First-principles data

With MACE-MPA-0 (machine-learned potential), we obtain for TiW in P4/mmm, no. 123 an energy relative to the ordered Fd-3m structure of 121.9 meV atom⁻¹.